{"compound": "Bi2In2Te5", "space_group": "P-3m1", "method": "G0W0 from HSE06 with spin-orbit coupling", "signed inversion gap at the G0W0 level (negative when bands are inverted) [eV]": 0.51, "energy margin of the class assignment at the G0W0 level [eV]": 0.51}
{"compound": "Sb2Te2S", "space_group": "Pnma, #62", "method": "G0W0 from HSE06 with spin-orbit coupling", "signed inversion gap at the G0W0 level (negative when bands are inverted) [eV]": 1.20, "energy margin of the class assignment at the G0W0 level [eV]": 1.20}